{"compound": "InSCl", "space_group": "P21/m", "method": "HSE06+D3", "volume of the conventional unit cell [Å³]": 169.0, "number of formula units Z": 2}
{"compound": "SrFeSi", "space_group": "P4/nmm, no. 129", "method": "r2SCAN+rVV10", "volume of the conventional unit cell (Z = 2) [Å³]": 129.0}
{"compound": "orthorhombic SrZrO3", "space_group": "Pnma, no. 62", "method": "PBE", "cell volume [Å³]": 283.4, "number of atoms in the cell": 20}
{"compound": "NiW2", "space_group": "Fm-3m, no. 225", "method": "SevenNet-0 (machine-learned potential)", "cell volume V (Z = 4) [Å³]": 190.0}
{"compound": "Cs2I3BrF2", "space_group": "I4mm, no. 107", "method": "N12", "unit cell volume [Å³]": 619.1, "number of formula units Z": 2}
{"compound": "Ag2SnGeBr6", "space_group": "R3", "method": "MACE-MPA-0+D3(BJ) (machine-learned potential)", "conventional cell volume (hexagonal axes, 30 atoms) [Å³]": 877.6, "volume per atom [Å³]": 29.25}
{"compound": "NaCaNdF6", "space_group": "P3", "method": "r²SCAN", "cell volume [Å³]": 115.4, "number of atoms in the cell": 9}
{"compound": "SrCaCoH5", "space_group": "Imm2, no. 44", "method": "r²SCAN", "cell volume (16 atoms) [Å³]": 188.6}